First-principles data

According to r2SCAN, BaCuF5 (space group Immm, No. 71) has a net moment of 0.00 μB/formula unit.